First-principles data

At the r2SCAN level, TiMnIr6 [P4/mmm] shows a mean Bader basin volume (Ti) of 8.3 Å³, a mean Bader basin volume (Mn) of 9.0 Å³ and a mean Bader basin volume (Ir) of 16.0 Å³.

According to r2SCAN+rVV10, triclinic orthoboric acid [P-1, No. 2] has a mean Bader basin volume (H) of 1.5 Å³, a mean Bader basin volume (B) of 1.5 Å³ and a mean Bader basin volume (O) of 17.0 Å³.

At the r2SCAN level, SmIrGe2 [Immm] shows a mean Bader basin volume (Sm) of 18.0 Å³, a mean Bader basin volume (Ir) of 22.7 Å³ and a mean Bader basin volume (Ge) of 18.5 Å³.

At the r2SCAN+rVV10 level, K2GdCl5 [Pnma] shows a mean Bader basin volume (K) of 20.0 Å³, a mean Bader basin volume (Gd) of 16.1 Å³ and a mean Bader basin volume (Cl) of 30.7 Å³.

At the r2SCAN level, La4AuIn [P21/m] shows a mean Bader basin volume (La) of 28.3 Å³, a mean Bader basin volume (Au) of 37.1 Å³ and a mean Bader basin volume (In) of 39.7 Å³.

According to r2SCAN+rVV10, C12H17N3O3 [P-1, No. 2] has a mean Bader basin volume (C) of 8.8 Å³, a mean Bader basin volume (H) of 6.0 Å³, a mean Bader basin volume (O) of 16.3 Å³ and a mean Bader basin volume (N) of 11.1 Å³.

According to r2SCAN+rVV10, CoGd7I12 [P1, No. 1] has a mean Bader basin volume (Gd) of 19.9 Å³, a mean Bader basin volume (Co) of 30.2 Å³ and a mean Bader basin volume (I) of 46.6 Å³.

According to r2SCAN, InO9Ta3 [P21/m, No. 11] has a mean Bader basin volume (In) of 11.8 Å³, a mean Bader basin volume (Ta) of 9.1 Å³ and a mean Bader basin volume (O) of 13.1 Å³.

According to r2SCAN, BaCu2LaSi2 [P-3m1, No. 164] has a mean Bader basin volume (Ba) of 27.9 Å³, a mean Bader basin volume (La) of 22.3 Å³, a mean Bader basin volume (Cu) of 19.2 Å³ and a mean Bader basin volume (Si) of 25.8 Å³.

According to r2SCAN, CaLa2CoSn [P4/mmm] has a mean Bader basin volume (Ca) of 15.5 Å³, a mean Bader basin volume (La) of 26.4 Å³, a mean Bader basin volume (Co) of 22.1 Å³ and a mean Bader basin volume (Sn) of 53.3 Å³.

At the r2SCAN level, PtSc2Si3 [Fmmm, No. 69] shows a mean Bader basin volume (Sc) of 11.3 Å³, a mean Bader basin volume (Pt) of 27.9 Å³ and a mean Bader basin volume (Si) of 17.9 Å³.

According to r2SCAN, MoRh6V3 [P21/m, No. 11] has a mean Bader basin volume (V) of 9.6 Å³, a mean Bader basin volume (Mo) of 13.4 Å³ and a mean Bader basin volume (Rh) of 15.8 Å³.

At the r2SCAN level, RhZnAl2 [I-4m2] shows a mean Bader basin volume (Rh) of 24.4 Å³, a mean Bader basin volume (Zn) of 14.5 Å³ and a mean Bader basin volume (Al) of 8.3 Å³.

At the r2SCAN level, YAu11In [C2/m] shows a mean Bader basin volume (Y) of 16.5 Å³, a mean Bader basin volume (Au) of 20.0 Å³ and a mean Bader basin volume (In) of 14.8 Å³.

At the r2SCAN level, Sc3Ni8Bi [P3m1] shows a mean Bader basin volume (Sc) of 10.6 Å³, a mean Bader basin volume (Ni) of 14.0 Å³ and a mean Bader basin volume (Bi) of 21.7 Å³.

At the r2SCAN+rVV10 level, C8H11N5 [P-1] shows a mean Bader basin volume (C) of 10.4 Å³, a mean Bader basin volume (H) of 5.5 Å³ and a mean Bader basin volume (N) of 14.0 Å³.